Calculated properties

DFT-r2SCAN run on Sn₅InLa₂ [#55] finished: mean La Bader volume = 23.1 Å³, mean In Bader volume = 26.7 Å³, mean Sn Bader volume = 29.5 Å³
DFT-r2SCAN run on TiLaO₃Br [#12] finished: mean La Bader volume = 19.6 Å³, mean Ti Bader volume = 7.1 Å³, mean O Bader volume = 14.5 Å³, mean Br Bader volume = 35.2 Å³
DFT-r2SCAN run on Sn₂Ni₃ [#166] finished: mean Ni Bader volume = 12.6 Å³, mean Sn Bader volume = 19.5 Å³
DFT-r2SCAN run on Y₆As₅Se [#12] finished: mean Y Bader volume = 15.6 Å³, mean As Bader volume = 33.7 Å³, mean Se Bader volume = 32.4 Å³
DFT-r2SCAN run on InAg₅Mg₃ [#193] finished: mean Mg Bader volume = 6.2 Å³, mean Ag Bader volume = 24.8 Å³, mean In Bader volume = 22.5 Å³
DFT-r2SCAN run on ZrAg₂BaF₈ [#10] finished: mean Ag Bader volume = 20.6 Å³, mean Ba Bader volume = 24.4 Å³, mean Zr Bader volume = 9.9 Å³, mean F Bader volume = 14.7 Å³
DFT-r2SCAN run on Ag2BeSiSe4 [I-4] finished: mean Ag Bader volume = 22.5 Å³, mean Be Bader volume = 2.4 Å³, mean Si Bader volume = 8.7 Å³, mean Se Bader volume = 30.7 Å³
DFT-r2SCAN run on AuPd₆Sb [#187] finished: mean Pd Bader volume = 15.4 Å³, mean Au Bader volume = 17.4 Å³, mean Sb Bader volume = 16.9 Å³
DFT-r2SCAN run on AgScSeS [R3m] finished: mean Ag Bader volume = 22.7 Å³, mean Sc Bader volume = 10.4 Å³, mean Se Bader volume = 27.6 Å³, mean S Bader volume = 28.7 Å³
r2SCAN+rVV10 run on AgTeBr₄ [#66] finished: mean Ag Bader volume = 19.8 Å³, mean Te Bader volume = 23.1 Å³, mean Br Bader volume = 34.8 Å³
DFT-r2SCAN run on PtPr [#62] finished: mean Pr Bader volume = 20.6 Å³, mean Pt Bader volume = 28.6 Å³
DFT-r2SCAN run on YZn2Sn2 [Cmcm] finished: mean Y Bader volume = 16.5 Å³, mean Zn Bader volume = 16.4 Å³, mean Sn Bader volume = 28.5 Å³
DFT-r2SCAN run on PdAsS [P213] finished: mean Pd Bader volume = 16.5 Å³, mean As Bader volume = 17.8 Å³, mean S Bader volume = 19.5 Å³
DFT-r2SCAN run on Al₄Au₃Ca₂Ge [#115] finished: mean Ca Bader volume = 14.4 Å³, mean Au Bader volume = 35.7 Å³, mean Al Bader volume = 9.6 Å³, mean Ge Bader volume = 26.8 Å³
DFT-r2SCAN run on NiMnSrP₂ [#119] finished: mean Sr Bader volume = 18.6 Å³, mean Mn Bader volume = 11.4 Å³, mean Ni Bader volume = 13.0 Å³, mean P Bader volume = 23.3 Å³
DFT-r2SCAN run on ZrMg₂O₄ [#12] finished: mean Mg Bader volume = 4.9 Å³, mean Zr Bader volume = 10.4 Å³, mean O Bader volume = 17.5 Å³